DFT results

In<sub>3</sub>Ti (Cmmm) was studied in r²SCAN, where its total spin moment equals 0.00 μB/formula unit.
Within r2SCAN+U, ZnV<sub>3</sub>O<sub>13</sub>P<sub>3</sub> (P2<sub>1</sub>/m) is found to have a total spin moment of 2.0 μB/formula unit.
Sc<sub>3</sub>BC<sub>4</sub> (Immm) was studied in r²SCAN, where its total spin moment equals 0.00 μB/formula unit.
Ru4SiGe (P-6m2) was studied in r²SCAN (remark: another spin order may be lower), where its total spin moment equals 2.61 μB/formula unit.
Within r²SCAN, Hf<sub>3</sub>B<sub>2</sub>Te (P-3m1) is found to have a total spin moment of 0.00 μB/formula unit.
Within PBEsol, FeNbF6 (Fm-3m) is found to have a total spin moment of 3.00 μB/formula unit.
Within r²SCAN, Pb<sub>2</sub>Ag<sub>2</sub>MgTh (Pmn2<sub>1</sub>) is found to have a total spin moment of 0.00 μB/formula unit.
Within HSE06, Ni3Fe (Pmmn) is found to have a total spin moment of 5.52 μB/formula unit.